{"compound": "K3(SeO4)F", "space_group": "I4/mcm", "method": "r2SCAN shifted to the HSE06 gap", "refractive index at 589 nm (across c)": 1.57, "refractive index at 589 nm (along c)": 1.58}
{"compound": "SrMnF5", "space_group": "C2/c", "method": "r2SCAN+U", "distance to the next valence band of its spin [eV]": 1.41}